Computed values

Formula	Space group	Method	Bulk modulus [GPa]
Ag6Si (silver silicide)	P4/mmm, tetragonal	PET-OMat-S (machine-learned potential)	80